Simulation summary

K5InMo4O16 in C2/c / DFT (r2SCAN) / avg. Bader charge (K) 0.88 e / avg. Bader charge (In) 2.07 e / avg. Bader charge (Mo) 2.70 e / avg. Bader charge (O) -1.08 e
rock-salt SrO in Fm-3m, under 12 GPa pressure / HSE06@PBE / calculated band gap E_g 4.9 eV [measured: SrO (Fm-3m) at ambient pressure: band gap 5.77 eV]
HfP2O6F2 in P-3m1 / GW (G0W0 from r2SCAN) / calculated direct gap E_g^dir 8.43 eV / spectral weight of the quasiparticle peak at the VBM 0.80 / quasiparticle weight at the conduction band minimum 0.84 / calculated fundamental gap including spin–orbit effects 8.40 eV / calculated lowest direct energy gap with spin–orbit effects 8.40 eV
YMoN3 in P21/m / DFT (r2SCAN) / stiffness coefficient c44 83.1 GPa / stiffness coefficient c55 42.3 GPa / stiffness coefficient c66 38.3 GPa / stiffness coefficient c15 16.0 GPa / stiffness coefficient c25 -4.7 GPa / stiffness coefficient c35 -3.9 GPa
CrVS3 in P21/m / DFT (r2SCAN) / G 45.7 GPa / modulus of elasticity 113 GPa / Poisson's ratio 0.23 / ρ_calc 3.79 g/cm³ / bulk modulus 68.9 GPa / universal elastic anisotropy index 0.54
BaMg2InGa in Fmm2 / hybrid DFT (HSE06) / density of states within about 0.4 eV of the Fermi energy 0.463 states/eV per atom
NdCuAl in P-62m / DFT (r2SCAN) / stiffness coefficient c11 107 GPa / stiffness coefficient c12 49.7 GPa / stiffness coefficient c13 64.8 GPa / stiffness coefficient c33 119 GPa / stiffness coefficient c44 51.2 GPa
defect chalcopyrite CdAl2Te4 in I-4 / r2SCAN and r2SCAN+rVV10 (remark: signs depend on the cell's orientation) / linear electro-optic coefficient r41 -3.99 pm/V / linear electro-optic coefficient r63 -3.40 pm/V / linear electro-optic coefficient r51 0.71 pm/V / linear electro-optic coefficient r13 0.66 pm/V
film of cubic lanthanum monoselenide (100) on orthorhombic dicalcium stannide (100) / r2SCAN+rVV10 (remark: this method failed a lab check: work of separation) / W_sep 0.82 J/m2
Mn5Al2SiB2 in P4/mbm / DFT (r2SCAN) / ΔH_f -0.3 eV atom⁻¹
Y2Ga5 in C2/m / DFT (r2SCAN) / unscreened intraband plasma energy 3.46 eV / lowest principal unscreened plasma frequency 3.05 eV / lowest plasmon energy 14.28 eV / solar absorptance at zero transmittance 45 % / visible light transmission (VLT) through a 10 nm film 19 % / hyperbolic spectral bandwidth Δ(ħω) 0.00 eV
Ca3Zn3Te2O12 garnet, substitutional F impurity at the O site / r2SCAN with HSE06 band edges (remark: further charges may be stable) / emission FWHM at 300 K for hole capture in charge state -1 0.65 eV
hexagonal GeO2, complex formed by a substitutional F impurity at the O site and the O vacancy / hybrid DFT (HSE06) / E_b (E_F = E_v + E_g/2, energy cost of separating the pair) 0.37 eV / E_b (n-type limit, E_F = E_c, energy cost of separating the pair) 0.59 eV / E_b (neutral defects, energy cost of separating the pair) 0.71 eV
MgAl2Se2S2 in R-3m / r2SCAN+rVV10 / G 21 GPa / modulus of elasticity 54 GPa
Hf2CSn in R-3m, V substituting for Hf, 1 in 14 / DFT (PBEsol) / substitution energy 1.2 eV
TlAcTe2 in R-3m / r2SCAN+rVV10 / average Bader volume of Tl 33.5 Å3 / average Bader volume of Ac 27.8 Å3 / average Bader volume of Te 48.8 Å3